Calculations on MgS5SeZn5 (space group Cm) with r2SCAN meta-GGA yield a cell volume V of 493.7 Å³ and a number of formula units Z of 2.
With r2SCAN meta-GGA, we obtain for Ba2O3 (space group C2/m) a cell volume (Z = 6) of 564.9 Å³.
With DFT (PBEsol), we obtain for CsCdI2Br (space group C2) a unit-cell volume of 751.0 Å³ and a number of atoms in the cell of 20.
Calculations on Li2NbO6Ta (space group R3) with DFT (PBEsol) yield a unit cell volume (hexagonal axes) of 317.9 Å³ and a number of formula units Z of 3.
With r2SCAN meta-GGA, we obtain for MoO32Zr15 (space group P1) a unit cell volume (48 atoms) of 539.5 Å³ and a volume per atom of 11.24 Å³.
Calculations on LaO6PtSb (space group P312) with SevenNet-0 (machine-learned potential) yield a unit cell volume (9 atoms) of 129.2 Å³.
Calculations on Mg3FeO4 (space group Pm-3m) with DFT (PBEsol) yield a cell volume (Z = 1) of 75.34 Å³.
With r²SCAN+rVV10, we obtain for AuBiBr6Tl2 (space group P1) a volume of the conventional unit cell (Z = 1) of 333.6 Å³.